First-principles data

When hexagonal lanthanum oxysulfide (P-3m1, No. 164) is calculated with DFT (LDA), the theoretical VBM–CBM gap is 2.75 eV.
We ran HISS on MoTi₃Ge₂ (P-3m1, No. 164) and found that its theoretical VBM–CBM gap is 0.00 eV.
We ran rev-vdW-DF2 on WMo2O8 (P-3m1) and found that its theoretical VBM–CBM gap is 0.00 eV.
When PdRh₂Fe₃ (P4/mmm, No. 123) is calculated with hybrid DFT (HSE06), the theoretical VBM–CBM gap is 0.00 eV.
When AgNa₂K₃F₉ (C2/m, No. 12) is calculated with hybrid DFT (HSE06), the theoretical VBM–CBM gap is 0.32 eV.
When LaAuGe2 (R-3m) is calculated with DFT (LDA), the theoretical VBM–CBM gap is 0.00 eV.
When Au₂ScGdGe₂ (P3m1, No. 156) is calculated with hybrid DFT (HSE06), the theoretical VBM–CBM gap is 0.00 eV.
When CdNa₄P₂ (R-3m, No. 166) is calculated with GW (G₀W₀@r2SCAN), the theoretical VBM–CBM gap is 1.95 eV.